In2TiO3 in Pnma
functional: r2SCAN+U
nearest neighbours (Ti–O): 1.78 Å
nearest neighbours (In–O): 2.23 Å

BaSr2Fe2O6 in I4/mmm
functional: r2SCAN+U
nearest neighbours (Fe–O): 1.87 Å
nearest neighbours (Sr–O): 2.46 Å
nearest neighbours (Ba–O): 2.73 Å

Sc2ON in C2/c
functional: r2SCAN meta-GGA
remark: metallic, and in good metals electrons carry most of the heat
bulk over shear modulus: 1.36
longitudinal sound speed: 9.43 km/s
transverse sound speed: 5.74 km/s
mean sound speed: 6.34 km/s
Debye temperature: 845 K
minimum lattice thermal conductivity: 2.3 W/(m K)

Cu2InAlSe4 in I-42m, F substitutional on Se
functional: r2SCAN with HSE06 band edges
zero phonon line (hole capture at charge 0): 0.86 eV
classical barrier to nonradiative capture (hole capture at charge 0): 0.13 eV